Calculated properties

* MgNiSi in No. 129: PBEsol volume of the conventional unit cell (Z = 2) 88.74 Å³, volume per atom 14.79 Å³
* NbW2S5Te in No. 8: r2SCAN+D3(BJ) cell volume V (18 atoms) 354.8 Å³
* AlBP2 in P3m1: PET-OMAD-S (machine-learned potential) cell volume V 62.91 Å³, number of atoms in the cell 4
* ZnSiN2 in P3m1: SevenNet-l3i5 (machine-learned potential) volume of the unit cell (Z = 1) 43.14 Å³
* ScAgCuIn in No. 216: PET-MAD-S 1.6 (machine-learned potential) unit cell volume 283.6 Å³, number of formula units Z 4
* calcium metaniobate in No. 60: r2SCAN unit-cell volume (Z = 4) 452.5 Å³
* Sn2Pb13Si in No. 156: r2SCAN volume of the conventional unit cell 632.8 Å³, number of atoms in the cell 16, volume per atom 39.55 Å³
* pyrochlore lanthanum dititanate in No. 227: PBEsol volume of the conventional unit cell 1119 Å³, number of formula units Z 8, volume per atom 12.71 Å³
* FeCo4Ni3 in No. 156: PBEsol conventional cell volume 83.57 Å³, number of formula units Z 1
* BaGaSiH in No. 156: HSE06 unit-cell volume (Z = 1) 82.80 Å³
* NaTlBi4 in Pmmm: r2SCAN+rVV10 volume of the unit cell (Z = 1) 186.1 Å³
* CaCu3B2 in No. 191: PBEsol unit cell volume 70.23 Å³, number of atoms in the cell 6
* SrCu2SiTe4 in No. 121: r2SCAN+rVV10 unit cell volume 453.0 Å³, number of atoms in the cell 16
* tetragonal barium peroxide: r2SCAN0 unit cell volume (6 atoms) 98.10 Å³, volume per atom 16.35 Å³
* cesium sulfide in No. 194: RPBE conventional cell volume 265.9 Å³, number of formula units Z 2, volume per atom 44.32 Å³
* MoAg8 in I4/mmm: r2SCAN unit cell volume (Z = 2) 316.2 Å³